Simulation summary

| Crystal | Symmetry | System | Method | Remark | Result |
|---|---|---|---|---|---|
| Sc6Rh5Zn | Immm | - | r²SCAN | - | absorption of a small sphere in water (400 to 700 nm) 23 μm²/μm³; absorption of a small sphere in water (700 to 1350 nm) 5.6 μm²/μm³ |
| SrNi2Pt | R-3m | - | r²SCAN | - | mean Bader charge (Sr) 1.40 e; mean Bader charge (Ni) -0.17 e; mean Bader charge (Pt) -1.05 e |
| RbCdZrF7 | Cmcm | holes | HSE06 + SOC | The holes are so heavy that they may hop rather than move in bands, which the calculation assumes | Seebeck coefficient at 600 K (doping 1e+18 per cm³) 815 μV/K; Seebeck coefficient at 600 K (doping 1e+19 per cm³) 616 μV/K; Seebeck coefficient at 600 K (doping 1e+20 per cm³) 418 μV/K; Seebeck coefficient at 600 K (doping 1e+21 per cm³) 213 μV/K |
| Rh5SnSi | P4/mmm | - | r²SCAN | - | reflectance (450 nm) 59 %; reflectance (550 nm) 56 %; reflectance (633 nm) 62 %; reflectance (650 nm) 62 % |
| amorphous (HfO2)0.52(SiO2)0.32(SrO)0.16 | - | - | r²SCAN | a learned potential made the glass | static dielectric constant 10.851 |
| La6Mg23Sb | Fm-3m | - | r²SCAN | - | bulk modulus 40 GPa |
| BaSrZn2Sn2 | P-3m1 | (10-12) surface, ending in Sn over Zn | r²SCAN | - | work function 3.5 eV |
| WSe6ICl6 | P-1 | - | r2SCAN+U+rVV10 | - | magnetisation 0.030 T |